Crystal  Space group  Functional  Result
tetragonal Fr4HfTe4  No. 121  HSE06 hybrid DFT  computed minimum vertical gap between the valence and conduction bands 3.02 eV; computed fundamental gap including spin–orbit effects 2.78 eV; computed SOC-corrected minimum direct gap 2.78 eV
RbWSbO6  Ima2  r2SCAN meta-GGA  computed minimum vertical gap between the valence and conduction bands 3.59 eV; computed fundamental gap including spin–orbit effects 3.38 eV
C16H20MnN10O4S2  P-1  HSE06 hybrid DFT  computed minimum vertical gap between the valence and conduction bands 3.33 eV
monoclinic NaCuAl2Te4  No. 12  r2SCAN meta-GGA  computed minimum vertical gap between the valence and conduction bands 1.55 eV
monoclinic CuGeTeO6  No. 15  HSE06 hybrid DFT  computed minimum vertical gap between the valence and conduction bands 3.87 eV; computed fundamental gap including spin–orbit effects 3.81 eV
tetragonal OsB4  No. 137  HSE06 hybrid DFT  computed minimum vertical gap between the valence and conduction bands 3.07 eV; computed fundamental gap including spin–orbit effects 2.75 eV
monoclinic Sr2CmOsO6  No. 14  r2SCAN meta-GGA  computed minimum vertical gap between the valence and conduction bands 1.20 eV
rhombohedral Li4OsH6  No. 167  r2SCAN meta-GGA  computed minimum vertical gap between the valence and conduction bands 3.18 eV; computed fundamental gap including spin–orbit effects 2.90 eV
tetragonal TaBO4  No. 141  HSE06 hybrid DFT  computed minimum vertical gap between the valence and conduction bands 5.29 eV; computed fundamental gap including spin–orbit effects 5.25 eV; computed SOC-corrected minimum direct gap 5.30 eV
orthorhombic Li2Mg2Te3  No. 63  r2SCAN meta-GGA  computed minimum vertical gap between the valence and conduction bands 2.97 eV
MgTi3V5O16  P1  r2SCAN+U  computed minimum vertical gap between the valence and conduction bands 0.41 eV
monoclinic RbBi2(SeO3)F5  No. 14  r2SCAN meta-GGA  computed minimum vertical gap between the valence and conduction bands 4.03 eV; computed fundamental gap including spin–orbit effects 3.23 eV
α-NaFeO2-type SrHfN2  -  HSE06 hybrid DFT  computed minimum vertical gap between the valence and conduction bands 1.86 eV